Within r2SCAN+rVV10, Sn$_2$Ge$_2$SSe$_3$ [Pm, #6] is found to have a volume of the conventional unit cell of 199.6 Å³ and a number of formula units Z of 1.

HfSn7B4N4 [Cm] was studied in PBEsol, where its volume of the conventional unit cell equals 517.6 Å³ and its number of atoms in the cell equals 32.